Calculations on CdIn4I6 (P4/mnc, #128) with r2SCAN+rVV10 and r2SCAN yield an electron Frohlich coupling of 2.03, an electron polaron binding of 26 meV, an electron polaron mass of 0.45 m_e, a hole Frohlich coupling of 3.15, a hole polaron binding of 40 meV and a mean longitudinal polar phonon of 12 meV.
Calculations on Ho3TaO7 (C222_1, #20) with r2SCAN meta-GGA yield an electron Frohlich coupling of 3.33, an electron polaron binding of 248 meV, a hole Frohlich coupling of 3.83, a hole polaron binding of 288 meV and a hole polaron mass of 5.0 m_e.
Calculations on BaMgO2 (Cmcm) with r2SCAN meta-GGA yield an electron Frohlich coupling of 2.91, an electron polaron binding of 148 meV, an electron polaron mass of 1.1 m_e, a hole Frohlich coupling of 5.17, a hole polaron binding of 270 meV and a mean longitudinal polar phonon of 49 meV.
With r2SCAN meta-GGA, we obtain for MgMo2O7 (P2_1/c, #14) an electron Frohlich coupling of 5.03, an electron polaron binding of 358 meV and a mean longitudinal polar phonon of 68 meV.